Simulation summary

K4RhO5 [I4] by hybrid DFT (HSE06) → magnetic moment 0.00 μB per formula unit
tetragonal ClF$_5$ [I4, tetragonal] by r2SCAN+rVV10 → magnetic moment 0.00 μB per formula unit
cubic Mn$_5$Al$_3$ [Im$\bar{3}$m, cubic] by DFT (LDA) (remark: another spin order may be lower) → magnetic moment 14.56 μB per formula unit
tetragonal Fe$_2$MoO$_4$ [P4$_1$22, tetragonal] by r2SCAN+U → magnetic moment 2.00 μB per formula unit